r2SCAN gives a statistically disordered mixed crystal of Al3.778Bi0.222C3 [R-3m, rhombohedral] (remark: The cell didn't keep the structure that is given, since its atoms moved up to 1.0 Å from their sites, so its values are those of a distorted form) a mixing energy of 79.2 meV/atom, an interaction parameter of 2.640 eV per shared site, a density of 3.64 g/cm³ and a volume above Vegard's law of 0.6 %.
r2SCAN predicts that a statistically disordered mixed crystal of Nb1.167V3.833Se4 [I4/m, tetragonal] has a mixing energy of 51.7 meV/atom, an interaction parameter of 0.520 eV per shared site, a density of 6.14 g/cm³ and a volume above Vegard's law of 0.4 %.